Simulation summary

At the DFT (r2SCAN) level, monoclinic Li1 Np2 O8 Sr1 (C2/m, #12) shows an energy above the convex hull of 108 meV/atom, an E_coh per atom of 5.74 eV atom⁻¹, an electronic density of states at the Fermi level N(E_F) of 0.53 per eV per atom, an unrenormalized Sommerfeld coefficient γ_0 of 14.9 mJ/(mol K²), a D_calc of 6.53 g/cm3 and a ΔE_f with SOC of -2.882 eV atom⁻¹.
According to DFT (r2SCAN), TiTaN (P4/mmm) has an energy above the convex hull of 91 meV/atom, an E_coh per atom of 7.03 eV atom⁻¹, an electronic density of states at the Fermi level N(E_F) of 0.33 per eV per atom, an unrenormalized Sommerfeld coefficient γ_0 of 2.31 mJ/(mol K²), a D_calc of 10.63 g/cm3 and a ΔE_f with SOC of -1.218 eV atom⁻¹.